DFT results

| crystal | space group | case | theory | remark | result |
|---|---|---|---|---|---|
| Sr₂MnO₂Cl₂ | I4/mmm, tetragonal | +1.6% uniaxial strain along [001] | MS1 | - | average DOS within approximately ±0.2 eV of the Fermi level 0.131 states/eV per atom; spin polarization near the Fermi level -78.84 %; largest on-site spin moment 4.473 μB |
| Sc₄Ir₂Ga | R3̄m, rhombohedral | - | r2SCAN | - | d_NN(Sc–Ir) 2.70 Å; d_NN(Sc–Ga) 2.86 Å |
| CsBa₂I₅ | Immm, orthorhombic | - | r2SCAN+rVV10 | - | average electron effective mass 0.78 mₑ |
| NH4BPO4F | P213 | electrons | r2SCAN+SOC | - | maximum power factor divided by relaxation time at 300 K 3.1 ×10¹⁰ W/(m K² s); maximum power factor divided by relaxation time at 600 K 8.8 ×10¹⁰ W/(m K² s); maximum power factor divided by relaxation time at 900 K 16 ×10¹⁰ W/(m K² s) |
| CuMnFeTe4 | P4122 | - | r2SCAN | - | net magnetic moment μ 0.87 μB per atom |
| LiSi₂B | P4₂/nmc, tetragonal | holes | HSE06+SOC | - | (PF/τ)_max (300 K, abs(S) ≥ 100 μV/K) 2.2 ×10¹⁰ W/(m K² s) |
| Ni₃Cr₂O₈ | C222₁, orthorhombic | at 300 K | r2SCAN+U | - | median mean free path of heat carriers 66 nm; κ-weighted median phonon speed 3.5 km/s; median relaxation time of heat-carrying phonons 17 ps |
| Ba₂Mg₂Al₁₅ | R3̄m, rhombohedral | - | r2SCAN | - | electronic density of states at the Fermi level N(E_F) 0.36 per eV per atom |
| Sc₅HfC₄ | C2/m, monoclinic | - | r2SCAN, harmonic | - | highest frequency in the r²SCAN phonon dispersion 629 1/cm; r2SCAN frequency of the softest cell-doubling mode (imaginary shown as negative) 64 1/cm; ratio of the frequencies just above and just below the lowest phonon gap in r2SCAN (1 for a gapless spectrum) 1; C_V per unit volume at 298 K (r²SCAN, harmonic) 2.136 MJ/(m³·K) |
| V₆AlAs | Pm3̄, cubic | - | r2SCAN | - | average Bader volume per V atom 12.4 Å3; average Bader volume per Al atom 13.9 Å3; average Bader volume per As atom 18.8 Å3 |
| Sn₂VO₆ | P2₁, monoclinic | - | r2SCAN+U+rVV10 | - | maximum local moment m_max 0.81 μB; J_s 0.00 T; energy by which FM order is favored over the best competing order -2 meV per magnetic atom |
| Mn₃Ni | Pmm2, orthorhombic | - | r2SCAN | - | mass per unit volume 7.12 g cm⁻³; energy above the convex hull of competing phases 30 meV atom⁻¹; cohesive energy 3.70 eV atom⁻¹; DOS at the Fermi level 0.61 per eV per atom |
| C₇H₆CdN₄S₂ | P2₁/c, monoclinic | - | r2SCAN+rVV10 | - | elastic modulus c44 10.5 GPa; elastic modulus c55 13.5 GPa; elastic modulus c66 6.1 GPa; elastic modulus c15 -2.3 GPa; elastic modulus c25 3.7 GPa; elastic modulus c35 -10.6 GPa |
| MgZnTeSe | R3m | N on Se's site, in the growth that favours it most | r2SCAN+rVV10 with HSE06 band edges | - | defect formation energy ΔH_D,q (q = 0, E_F = E_V) 1.96 eV; defect formation energy ΔH_D,q (q = -1, E_F = E_V) 2.07 eV |
| stibioclaudetite (SbAsO3) | P21/c | Ge on As's site | r2SCAN+rVV10, against HSE06's band edges | - | deepest defect level measured from the nearest band edge 1.81 eV; donor level below the CBM 2.69 eV; dopant acceptor ionization energy E_A − E_V 1.81 eV |
| Na₂Li(NH₂)₃ | P4₂/m, tetragonal | vanadium replacing Li, in equilibrium with the phases into which the crystal would decompose | r2SCAN with HSE06 band edges | further charges may be stable | formation energy ΔE_f with the Fermi level at the center of the bandgap 1.17 eV |